Simulation summary

| Formula | Space group | Theory | Unit-cell volume [Å³] | Number of atoms in the cell |
|---|---|---|---|---|
| W7Mo | P-4m2 | r2SCAN | 129.3 | 8 |